Computed values

niobium aluminum carbide Nb6AlC4 (No. 63) / DFT-r2SCAN / phonon-limited resistivity at 300 K along the most conductive direction (r2SCAN): 46.72 micro-ohm cm